Q: What does r2SCAN give for InIrCa₂N (P4/mmm)?
A: The D(EF) with spin-orbit interaction is 0.53 per eV per atom.

Task: estimate the r2SCAN result for Zn₁₆PdSc₂ (R3m).
Answer: Sc 3d orbital occupancy per atom 2.3, mean energy of the filled scandium 3d states measured from the Fermi level -1.54 eV, Pd 4d orbital occupancy per atom 9.6, mean energy of the filled palladium 4d states measured from the Fermi level -3.23 eV, Zn 3d orbital occupancy per atom 10 and mean energy of the filled zinc 3d states measured from the Fermi level -7.78 eV